DFT results

formula; space group; functional; conventional cell volume [Å³]; number of atoms in the cell
tin iridium telluride (SnIrTe); P213, #198; r²SCAN+rVV10; 268.4; 12